When BaRh<sub>2</sub>GeAs (space group I4mm) is calculated with r2SCAN, the average volume per atom is 21.6 Å³/atom.

We ran CHGNet 0.3.0 (machine-learned potential) on Hf<sub>3</sub>CO<sub>2</sub> (space group Immm) (+1% biaxial strain in the (001) plane) and found that its average volume per atom is 12.6 Å³/atom.

When LiBe<sub>4</sub>N<sub>3</sub> (lithium beryllium nitride) (space group R-3m) is calculated with r2SCAN, the average volume per atom is 7.0 Å³/atom.

When As<sub>4</sub>Se<sub>2</sub>S<sub>3</sub> (space group C2/c) (-3.6% uniaxial strain along [100]) is calculated with PET-MAD-S 1.6+D3(BJ) (machine-learned potential), the average volume per atom is 25.1 Å³/atom.

When Hf2Ni2Sn (space group Cmmm) is calculated with r2SCAN, the average volume per atom is 17.2 Å³/atom.

When Ac<sub>2</sub>FePuO<sub>8</sub> (actinium iron plutonium oxide) (space group P-1) is calculated with r2SCAN+U, the average volume per atom is 15.2 Å³/atom.

When BeZnSeTe (space group R3m) is calculated with B3LYP+SOC, the average volume per atom is 23.9 Å³/atom.

We ran r2SCAN on Sc<sub>4</sub>SbTe<sub>2</sub>S<sub>2</sub> (space group C2/m) and found that its average volume per atom is 24.4 Å³/atom.